Simulation summary

Compound & Symmetry & Functional & Result \\
\hline
langbeinite sulfate of potash magnesia & - & DFT (r2SCAN) & principal component of the electric field gradient at the sulfur site 0.65 ×10²¹ V/m²; EFG asymmetry (S) 0.94; absolute value of eQV_zz/h at the sulfur nucleus 1.09 MHz; highest pure quadrupole resonance frequency of sulfur 0.619 MHz \\
NiMnP$_2$O$_7$ & C2 & r2SCAN+U and HSE06 & elastic stiffness C44 84.9 GPa; elastic stiffness C55 73.2 GPa; elastic stiffness C66 30.2 GPa; elastic stiffness C15 5.5 GPa; elastic stiffness C25 25.3 GPa; elastic stiffness C35 16.0 GPa \\